{"compound": "HgZn3S4", "space_group": "Pmn21", "method": "r2SCANh", "net moment [μB/formula unit]": 0.00}
{"compound": "In₂CdMg", "space_group": "P4/mmm", "method": "r2SCAN+rVV10", "net moment [μB/formula unit]": 0.00}
{"compound": "LiTi₇V₇O₂₈S", "space_group": "P1", "method": "r2SCAN+U", "net moment [μB/formula unit]": 14.00}
{"compound": "Cu₃Ni₄Fe", "space_group": "I4/mmm", "method": "r²SCAN", "net moment [μB/formula unit]": 5.07}
{"compound": "Sc₂TiLa₃O₉", "space_group": "Cmmm", "method": "WC", "net moment [μB/formula unit]": 0.49}
{"compound": "Be₂NiCo₂B", "space_group": "Cmcm", "method": "r²SCAN", "net moment [μB/formula unit]": 0.00}
{"compound": "TiCs₂I₄", "space_group": "Fmmm", "method": "r2SCAN+U+rVV10", "net moment [μB/formula unit]": 0.00}
{"compound": "NiFe₇N₂", "space_group": "I4/mmm", "method": "HSE", "remark": "another spin order may be lower", "net moment [μB/formula unit]": 20.54}